Calculated properties

Crystal & Space group & Theory & Electronic heat capacity coefficient [mJ/(mol K²)] \\
\hline
TlAuPdZr & F-43m, no. 216 & PBEsol+DMFT & 3.568 \\